compound, symmetry, method, result
NpTl3Cs2O6, C2/m, DFT (r2SCAN), "electrons per atom (filled shells, Np 6d) 1.8; band centre from the valence band top (filled shells, Np 6d) -3.65 eV; electrons per atom (filled shells, Np 5f) 3.5; band centre from the valence band top (filled shells, Np 5f) -2.03 eV; electrons per atom (filled shells, O 2p) 4.7; band centre from the valence band top (filled shells, O 2p) -2.11 eV"
Ti, P63/mmc, DFT (r2SCAN), "electrons per atom (filled shells, Ti 3d) 2.9; band centre from the Fermi level (filled shells, Ti 3d) -1.30 eV"
K5Te3, I4/m, r2SCAN+rVV10, "electrons per atom (filled shells, K 3p) 6.0; band centre from the valence band top (filled shells, K 3p) -13.85 eV; electrons per atom (filled shells, Te 5s) 1.8; band centre from the valence band top (filled shells, Te 5s) -9.28 eV; electrons per atom (filled shells, Te 5p) 5.2; band centre from the valence band top (filled shells, Te 5p) -0.82 eV"
Au4Cu3, C2/m, DFT (r2SCAN), "electrons per atom (filled shells, Cu 3d) 9.8; band centre from the Fermi level (filled shells, Cu 3d) -2.45 eV; electrons per atom (filled shells, Au 5d) 9.8; band centre from the Fermi level (filled shells, Au 5d) -4.69 eV"
ZrYbSi2O7, C2, DFT (r2SCAN), "electrons per atom (filled shells, Yb 5d) 0.8; band centre from the valence band top (filled shells, Yb 5d) -7.28 eV; electrons per atom (filled shells, Yb 4f) 13.8; band centre from the valence band top (filled shells, Yb 4f) -0.07 eV; electrons per atom (filled shells, Zr 4d) 1.7; band centre from the valence band top (filled shells, Zr 4d) -7.72 eV"
MnCo, Imma, DFT (r2SCAN), "electrons per atom (filled shells, Mn 3d) 5.7; band centre from the Fermi level (filled shells, Mn 3d) -2.12 eV; electrons per atom (filled shells, Co 3d) 7.8; band centre from the Fermi level (filled shells, Co 3d) -2.19 eV"
Sr2RuAuN, P4/mmm, DFT (r2SCAN), "electrons per atom (filled shells, Ru 4d) 7.2; band centre from the Fermi level (filled shells, Ru 4d) -1.80 eV; electrons per atom (filled shells, Au 5d) 9.9; band centre from the Fermi level (filled shells, Au 5d) -4.38 eV; electrons per atom (filled shells, N 2p) 4.2; band centre from the Fermi level (filled shells, N 2p) -4.25 eV"
BiLa3O, Pm-3m, r2SCAN+rVV10, "electrons per atom (filled shells, Bi 6p) 3.5; band centre from the Fermi level (filled shells, Bi 6p) -3.00 eV; electrons per atom (filled shells, O 2p) 4.6; band centre from the Fermi level (filled shells, O 2p) -5.50 eV"
Ba4ScWReO12, R3m, DFT (r2SCAN), "electrons per atom (filled shells, Re 5d) 3.8; band centre from the valence band top (filled shells, Re 5d) -5.04 eV; electrons per atom (filled shells, O 2p) 5.0; band centre from the valence band top (filled shells, O 2p) -2.09 eV"
Ga8AgPd2, C2/m, DFT (r2SCAN), "electrons per atom (filled shells, Pd 4d) 9.2; band centre from the Fermi level (filled shells, Pd 4d) -3.98 eV; electrons per atom (filled shells, Ag 4d) 9.7; band centre from the Fermi level (filled shells, Ag 4d) -5.21 eV; electrons per atom (filled shells, Ga 4s) 1.2; band centre from the Fermi level (filled shells, Ga 4s) -6.11 eV"
ZnNi3, Cmmm, DFT (r2SCAN), "electrons per atom (filled shells, Ni 3d) 8.9; band centre from the Fermi level (filled shells, Ni 3d) -1.97 eV; electrons per atom (filled shells, Zn 3d) 10; band centre from the Fermi level (filled shells, Zn 3d) -7.46 eV"
PbBOF3, P2_1/c, r2SCAN+rVV10, "electrons per atom (filled shells, O 2p) 4.9; band centre from the valence band top (filled shells, O 2p) -2.66 eV; electrons per atom (filled shells, F 2p) 5.6; band centre from the valence band top (filled shells, F 2p) -3.24 eV"
La5SnBi4, I4/m, r2SCAN+rVV10, "electrons per atom (filled shells, La 5d) 2.0; electrons per atom (filled shells, La 4f) 0.1; band centre from the Fermi level (filled shells, La 4f) -0.88 eV; electrons per atom (filled shells, Sn 5s) 1.4; band centre from the Fermi level (filled shells, Sn 5s) -6.29 eV; electrons per atom (filled shells, Sn 5p) 3.0"
Al2Ca3Ge3, Pnma, DFT (r2SCAN), "electrons per atom (filled shells, Al 3p) 2.2; band centre from the Fermi level (filled shells, Al 3p) -4.10 eV; electrons per atom (filled shells, Ge 4s) 1.4; band centre from the Fermi level (filled shells, Ge 4s) -8.62 eV; electrons per atom (filled shells, Ge 4p) 3.7; band centre from the Fermi level (filled shells, Ge 4p) -2.40 eV"
SnCs2S14, P2_1/c, r2SCAN+rVV10, "electrons per atom (filled shells, Cs 5p) 6.0; band centre from the valence band top (filled shells, Cs 5p) -7.88 eV; electrons per atom (filled shells, Sn 5s) 1.3; band centre from the valence band top (filled shells, Sn 5s) -7.44 eV; electrons per atom (filled shells, Sn 5p) 2.0; electrons per atom (filled shells, S 3p) 4.3"
AuCuPtMg3Y3, P-6, DFT (r2SCAN), "electrons per atom (filled shells, Y 4d) 2.3; band centre from the Fermi level (filled shells, Y 4d) -2.05 eV; electrons per atom (filled shells, Pt 5d) 9.1; band centre from the Fermi level (filled shells, Pt 5d) -3.58 eV; electrons per atom (filled shells, Cu 3d) 9.8; band centre from the Fermi level (filled shells, Cu 3d) -3.14 eV"
Al8Ni4Mg, I4/mmm, DFT (r2SCAN), "electrons per atom (filled shells, Ni 3d) 8.9; band centre from the Fermi level (filled shells, Ni 3d) -2.51 eV; electrons per atom (filled shells, Al 3p) 2.4; band centre from the Fermi level (filled shells, Al 3p) -4.22 eV"
HgAgGd2, Fm-3m, DFT (r2SCAN), "electrons per atom (filled shells, Hg 5d) 9.8; band centre from the Fermi level (filled shells, Hg 5d) -7.84 eV"
Ba2Sc2Ge2O, I4/mmm, r2SCAN+rVV10, "electrons per atom (filled shells, Ba 5p) 5.9; band centre from the Fermi level (filled shells, Ba 5p) -13.97 eV; electrons per atom (filled shells, Sc 3d) 1.6; band centre from the Fermi level (filled shells, Sc 3d) -2.76 eV; electrons per atom (filled shells, Ge 4s) 1.6; band centre from the Fermi level (filled shells, Ge 4s) -8.01 eV"
In3Pd2Ba3, Cmcm, DFT (r2SCAN), "electrons per atom (filled shells, Ba 5p) 5.9; band centre from the Fermi level (filled shells, Ba 5p) -14.02 eV; electrons per atom (filled shells, Pd 4d) 9.5; band centre from the Fermi level (filled shells, Pd 4d) -2.83 eV; electrons per atom (filled shells, In 5s) 1.5; band centre from the Fermi level (filled shells, In 5s) -5.23 eV"
GaTa2C, R3m, DFT (r2SCAN), "electrons per atom (filled shells, Ta 5d) 3.9; band centre from the Fermi level (filled shells, Ta 5d) -3.68 eV; electrons per atom (filled shells, Ga 4s) 1.1; band centre from the Fermi level (filled shells, Ga 4s) -6.89 eV; electrons per atom (filled shells, Ga 4p) 2.2; band centre from the Fermi level (filled shells, Ga 4p) -3.58 eV"
SnSc2Tl2S6, C2/m, r2SCAN+rVV10, "electrons per atom (filled shells, Tl 6s) 1.9; band centre from the valence band top (filled shells, Tl 6s) -4.40 eV; electrons per atom (filled shells, Tl 6p) 0.9; electrons per atom (filled shells, Sc 3d) 1.6; electrons per atom (filled shells, Sn 5s) 1.1; band centre from the valence band top (filled shells, Sn 5s) -8.39 eV"
Zr3Te, I-4, DFT (r2SCAN), "electrons per atom (filled shells, Zr 4d) 3.2; band centre from the Fermi level (filled shells, Zr 4d) -1.58 eV; electrons per atom (filled shells, Te 5s) 1.6; band centre from the Fermi level (filled shells, Te 5s) -13.15 eV; electrons per atom (filled shells, Te 5p) 4.1; band centre from the Fermi level (filled shells, Te 5p) -5.15 eV"
CsCaPO4, P21/m, DFT (r2SCAN), "electrons per atom (filled shells, Cs 5p) 5.9; band centre from the valence band top (filled shells, Cs 5p) -6.31 eV; electrons per atom (filled shells, P 3p) 1.1; band centre from the valence band top (filled shells, P 3p) -4.28 eV; electrons per atom (filled shells, O 2p) 5.1; band centre from the valence band top (filled shells, O 2p) -2.03 eV"